First-principles data

At the r2SCAN meta-GGA level, L10 MnGa (P4/mmm) shows a ⟨q_Bader⟩(Mn) of 0.33 e and a ⟨q_Bader⟩(Ga) of -0.33 e.
According to r2SCAN meta-GGA, the Ta-Mo compound Ta5Mo2 (C2/m) has a ⟨q_Bader⟩(Ta) of 0.26 e and a ⟨q_Bader⟩(Mo) of -0.64 e.
At the r2SCAN meta-GGA level, the Ca-Sc-Ag compound CaScAg6 (C2/m) shows a ⟨q_Bader⟩(Ca) of 1.37 e, a ⟨q_Bader⟩(Sc) of 1.59 e and a ⟨q_Bader⟩(Ag) of -0.49 e.
According to r2SCAN meta-GGA, the Pd-Au-In compound Pd3Au2In2 (C2/m) has a ⟨q_Bader⟩(Pd) of -0.24 e, a ⟨q_Bader⟩(Au) of -0.45 e and a ⟨q_Bader⟩(In) of 0.81 e.
At the r2SCAN+rVV10 level, C10H12CoN2O8P2 (P-1) shows a ⟨q_Bader⟩(N) of -1.33 e, a ⟨q_Bader⟩(H) of 0.29 e, a ⟨q_Bader⟩(Co) of 1.42 e, a ⟨q_Bader⟩(C) of 0.20 e, a ⟨q_Bader⟩(P) of 3.88 e and a ⟨q_Bader⟩(O) of -1.50 e.
According to r2SCAN meta-GGA, ordered NaGe0.5Si0.5S2 (Pmn2_1) has a ⟨q_Bader⟩(Na) of 0.86 e, a ⟨q_Bader⟩(Ge) of 0.88 e, a ⟨q_Bader⟩(Si) of 2.67 e and a ⟨q_Bader⟩(S) of -1.32 e.
At the r2SCAN meta-GGA level, CuAg2Zn3 (C2/m) shows a ⟨q_Bader⟩(Cu) of -0.07 e, a ⟨q_Bader⟩(Ag) of -0.20 e and a ⟨q_Bader⟩(Zn) of 0.16 e.
According to r2SCAN meta-GGA, the Nb-Co-Ni compound NbCoNi (Cmcm) has a ⟨q_Bader⟩(Nb) of 1.04 e, a ⟨q_Bader⟩(Co) of -0.54 e and a ⟨q_Bader⟩(Ni) of -0.51 e.
At the r2SCAN+rVV10 level, C2H12ClNNa2O8P2 (P21/m) shows a ⟨q_Bader⟩(Cl) of -0.82 e.
According to r2SCAN meta-GGA, the Y-Ag-Zn compound YAg6Zn6 (Immm) has a ⟨q_Bader⟩(Y) of 1.74 e, a ⟨q_Bader⟩(Ag) of -0.35 e and a ⟨q_Bader⟩(Zn) of 0.06 e.
According to r2SCAN meta-GGA, K3ZnB5O10 (P2_1/c) has a ⟨q_Bader⟩(K) of 0.88 e, a ⟨q_Bader⟩(Zn) of 1.36 e, a ⟨q_Bader⟩(B) of 2.41 e and a ⟨q_Bader⟩(O) of -1.60 e.
At the r2SCAN+U level, ZnCrP2O7 (P-1) shows a ⟨q_Bader⟩(Zn) of 1.45 e, a ⟨q_Bader⟩(Cr) of 1.54 e, a ⟨q_Bader⟩(P) of 3.89 e and a ⟨q_Bader⟩(O) of -1.54 e.
According to r2SCAN+rVV10, tetragonal CsAuCl3 perovskite (I4/mmm) has a ⟨q_Bader⟩(Cs) of 0.89 e, a ⟨q_Bader⟩(Au) of 0.63 e and a ⟨q_Bader⟩(Cl) of -0.50 e.
At the r2SCAN meta-GGA level, SmNi2Si2 (samarium nickel silicide) (I4/mmm) shows a ⟨q_Bader⟩(Sm) of 1.58 e, a ⟨q_Bader⟩(Ni) of -0.57 e and a ⟨q_Bader⟩(Si) of -0.22 e.
At the r2SCAN+U+rVV10 level, RbBa2MnCl8 (rubidium barium manganese chloride) (P-1) shows a ⟨q_Bader⟩(Rb) of 0.89 e, a ⟨q_Bader⟩(Ba) of 1.61 e, a ⟨q_Bader⟩(Mn) of 1.60 e and a ⟨q_Bader⟩(Cl) of -0.71 e.
According to r2SCAN meta-GGA, the Zn-In-Ga compound ZnIn2Ga2 (P4/mbm) has a ⟨q_Bader⟩(Zn) of -0.05 e, a ⟨q_Bader⟩(In) of 0.17 e and a ⟨q_Bader⟩(Ga) of -0.14 e.
At the r2SCAN+rVV10 level, SiOF2 (Pbcm) shows a ⟨q_Bader⟩(Si) of 3.39 e, a ⟨q_Bader⟩(O) of -1.66 e and a ⟨q_Bader⟩(F) of -0.86 e.
According to r2SCAN meta-GGA, HoIrSi3 (holmium iridium silicide) (I4mm) has a ⟨q_Bader⟩(Ho) of 1.70 e, a ⟨q_Bader⟩(Ir) of -2.76 e and a ⟨q_Bader⟩(Si) of 0.35 e.
According to r2SCAN meta-GGA, the Ti-Mo-Co compound Ti2MoCo (Fm-3m) has a ⟨q_Bader⟩(Ti) of 1.20 e, a ⟨q_Bader⟩(Mo) of -1.08 e and a ⟨q_Bader⟩(Co) of -1.32 e.
At the r2SCAN+rVV10 level, Na3Mg2PaTe6 (sodium magnesium protactinium telluride) (C2/m) shows a ⟨q_Bader⟩(Na) of 0.85 e, a ⟨q_Bader⟩(Mg) of 1.65 e, a ⟨q_Bader⟩(Pa) of 1.96 e and a ⟨q_Bader⟩(Te) of -1.30 e.
At the r2SCAN+rVV10 level, CrSiTe4 (C2/m) shows a ⟨q_Bader⟩(Cr) of 0.95 e, a ⟨q_Bader⟩(Si) of 0.70 e and a ⟨q_Bader⟩(Te) of -0.41 e.
According to r2SCAN meta-GGA, ordered Cs0.5RbK0.5TeO3 (P321) has a ⟨q_Bader⟩(Cs) of 0.85 e, a ⟨q_Bader⟩(Rb) of 0.87 e, a ⟨q_Bader⟩(K) of 0.88 e, a ⟨q_Bader⟩(Te) of 2.10 e and a ⟨q_Bader⟩(O) of -1.28 e.
According to r2SCAN meta-GGA, the Sr-Ag-Al compound SrAg2Al (R-3m) has a ⟨q_Bader⟩(Sr) of 1.41 e, a ⟨q_Bader⟩(Ag) of -1.10 e and a ⟨q_Bader⟩(Al) of 0.78 e.
According to r2SCAN+rVV10, Ag(C4H4N2)(NO2) (C2/c) has a ⟨q_Bader⟩(Ag) of 0.61 e, a ⟨q_Bader⟩(C) of 0.55 e, a ⟨q_Bader⟩(O) of -0.63 e, a ⟨q_Bader⟩(N) of -0.70 e and a ⟨q_Bader⟩(H) of 0.13 e.
According to r2SCAN meta-GGA, the Mg-Pt-Sn compound Mg8Pt2Sn (C2/m) has a ⟨q_Bader⟩(Mg) of 1.47 e, a ⟨q_Bader⟩(Pt) of -4.38 e and a ⟨q_Bader⟩(Sn) of -2.99 e.
According to r2SCAN+U, Li2Ni3(P2O7)2 (P2_1/c) has a ⟨q_Bader⟩(Li) of 0.92 e, a ⟨q_Bader⟩(Ni) of 1.42 e, a ⟨q_Bader⟩(P) of 3.89 e and a ⟨q_Bader⟩(O) of -1.55 e.
At the r2SCAN meta-GGA level, ZnMnAlS4 (zinc manganese aluminum sulfide) (Imma) shows a ⟨q_Bader⟩(Zn) of 0.98 e, a ⟨q_Bader⟩(Mn) of 1.36 e, a ⟨q_Bader⟩(Al) of 2.37 e and a ⟨q_Bader⟩(S) of -1.18 e.
At the r2SCAN meta-GGA level, Hf4O (hafnium oxide) (R-3) shows a ⟨q_Bader⟩(Hf) of 0.38 e and a ⟨q_Bader⟩(O) of -1.51 e.
According to r2SCAN meta-GGA, the V-Pd-In compound VPd9In2 (P4/mmm) has a ⟨q_Bader⟩(V) of 1.31 e, a ⟨q_Bader⟩(Pd) of -0.33 e and a ⟨q_Bader⟩(In) of 0.83 e.
At the r2SCAN+U level, NaMgPuCl6 (sodium magnesium plutonium chloride) (P-31c) shows a ⟨q_Bader⟩(Na) of 0.90 e, a ⟨q_Bader⟩(Mg) of 1.74 e, a ⟨q_Bader⟩(Pu) of 2.08 e and a ⟨q_Bader⟩(Cl) of -0.79 e.
According to r2SCAN meta-GGA, La8RhSb2 (lanthanum rhodium antimonide) (C2/m) has a ⟨q_Bader⟩(La) of 0.70 e, a ⟨q_Bader⟩(Rh) of -2.02 e and a ⟨q_Bader⟩(Sb) of -1.78 e.
At the r2SCAN meta-GGA level, Ta3CoGa2C (tantalum cobalt gallium carbide) (Fd-3m) shows a ⟨q_Bader⟩(Ta) of 1.21 e, a ⟨q_Bader⟩(Co) of -0.72 e, a ⟨q_Bader⟩(Ga) of -0.41 e and a ⟨q_Bader⟩(C) of -2.09 e.